First-principles data

ordered Ga0.75Al0.25P0.25As0.75 (Amm2, no. 38) by PBEsol -> conventional cell volume (16 atoms) 352.8 Å³
ordered Cd0.5Zn0.5As2 (P21/c, no. 14) by r2SCAN+rVV10 -> conventional cell volume (24 atoms) 598.8 Å³
MgAc2Si3O10 (P-1, no. 2) by r2SCAN -> conventional cell volume 194.7 Å³, number of formula units Z 1
TiSi2O6 (C222, no. 21) by PBE -> conventional cell volume (Z = 2) 287.9 Å³
ordered LiIn0.5Ga0.5Te2 (I-4, no. 82) by PBEsol -> conventional cell volume (16 atoms) 494.1 Å³, volume per atom 30.88 Å³
V2SnO7 (Pa-3, no. 205) by r2SCAN -> conventional cell volume (40 atoms) 674.8 Å³, volume per atom 16.87 Å³
InAlBaPo4 (P4222, no. 93) by SOGGA -> conventional cell volume (Z = 2) 510.3 Å³
Ga3AlNAs3 (P3m1) by SevenNet-l3i5 (machine-learned potential) -> conventional cell volume (Z = 1) 165.2 Å³